Calculated properties

r2SCAN+rVV10 predicts that KBaGaTe5 (I4) has a mean atomic volume of 33 Å³ per atom. MS2 predicts that TaHfWC3 (I4mm) has a DOS within ~0.2 eV of E$_{F}$ of 0.325 states/eV per atom. r2SCAN+rVV10 gives BeNi$_{2}$NaAs (P4/nmm, No. 129) a mass density of 5.49 g cm⁻³, a decomposition energy ΔE$_{d}$ (compound minus competing phases) of 49 meV atom⁻¹, a cohesive energy per atom of 3.97 eV per atom and a total DOS at the Fermi energy of 0.43 per eV per atom. MACE-MPA-0 (machine-learned potential) predicts that Nb$_{2}$TaK$_{3}$O$_{9}$ (Cm, No. 8) has a Voigt–Reuss–Hill shear modulus of 37.71 GPa, a VRH Young's modulus of 100.8 GPa, a Hill-averaged Poisson ratio of 0.337, a v$_{L}$ (polycrystal) of 5.457 km s⁻¹, an aggregate shear-wave velocity V$_{S}$ of 2.707 km s⁻¹ and a Debye temperature Θ$_{D}$ from the average sound velocity of 379.8 K.